DFT results

DFT-r2SCAN gives hexagonal Zn₂ScAlO₅ (#194) a unit cell volume of 198.4 Å³, a number of formula units Z of 2 and a volume per atom of 11.02 Å³. DFT-HSE06 predicts that rhombohedral Pd₅Si (#155) has a conventional cell volume (hexagonal axes) of 258.8 Å³, a number of atoms in the cell of 18 and a volume per atom of 14.38 Å³. MACE-MPA-0 (machine-learned potential) gives orthorhombic ordered AlP₀.₆As₀.₄ (#44) a volume of the conventional unit cell (20 atoms) of 433.7 Å³. DFT-PBE predicts that cristobalite-type germanium dioxide (#92) has a unit cell volume of 188.6 Å³ and a number of atoms in the cell of 12. DFT-HSE06 gives VGeO4 (I41md) a unit cell volume (24 atoms) of 227.6 Å³. r²SCAN+SOC gives Ti5Mo4Al (P4/mmm) a volume of the unit cell of 158.8 Å³, a number of atoms in the cell of 10 and a volume per atom of 15.88 Å³. DFT-r2SCAN predicts that L10 MnPd (#123) has a unit-cell volume of 29.48 Å³ and a number of atoms in the cell of 2. DFT-r2SCAN predicts that rhombohedral CdAlSbTe (#160) has a cell volume (hexagonal axes) of 384.0 Å³ and a number of atoms in the cell of 12. PBE+D3(BJ) gives rhombohedral LiSbBr₄ (#166) a unit cell volume (hexagonal axes) of 475.1 Å³, a number of atoms in the cell of 18 and a volume per atom of 26.39 Å³. r²SCAN+rVV10 gives C2H4O2SeS (Pc) a unit cell volume of 227.2 Å³, a number of formula units Z of 2 and a volume per atom of 11.36 Å³. DFT-PBEsol gives tetragonal RhCuIn₃ (#107) a conventional cell volume of 179.9 Å³ and a number of atoms in the cell of 10. DFT-HSE06 gives tetragonal ordered AlP₀.₂₅Sb₀.₇₅ (#121) a cell volume (16 atoms) of 429.0 Å³. r²SCAN+rVV10 predicts that rhombohedral Cs₂Na₂ZnAs₂ (#166) has a unit-cell volume (hexagonal axes, Z = 3) of 751.8 Å³ and a volume per atom of 35.80 Å³. PBE+U predicts that tetragonal V₂SO₆ (#136) has a conventional cell volume (Z = 2) of 183.6 Å³. DFT-r2SCAN predicts that tetragonal CsCuC₂ (#131) has a volume of the unit cell (Z = 2) of 223.9 Å³. DFT-r2SCAN predicts that orthorhombic Mg₅In₆Ga (#71) has a cell volume of 541.4 Å³ and a number of atoms in the cell of 24. DFT-PBEsol gives monoclinic MgZnHg₄S₆ (#8) a volume of the conventional unit cell (Z = 2) of 571.0 Å³. DFT-r2SCAN predicts that Mg3Sc4 (Fmmm) has a cell volume V of 666.7 Å³ and a number of formula units Z of 4. EAM (force field) gives Fe6CoPt (P4/mmm) a volume of the conventional unit cell (Z = 1) of 91.97 Å³. DFT-r2SCAN gives orthorhombic Ca₃SiH₂ (#62) a cell volume of 485.3 Å³ and a number of formula units Z of 4. PBE+D3(BJ) gives Mo2S3Te (Cm) a unit cell volume of 456.3 Å³ and a number of atoms in the cell of 24. DFT-PBE predicts that cubic antimony arsenide (SbAs) (#225) has a unit-cell volume of 200.2 Å³ and a number of atoms in the cell of 8. DFT-r2SCAN gives orthorhombic NaLaZr₂O₆ (#44) a cell volume V of 270.4 Å³ and a number of atoms in the cell of 20. DFT-r2SCAN predicts that hexagonal NaGeSb (#186) has a unit-cell volume of 166.8 Å³ and a number of atoms in the cell of 6.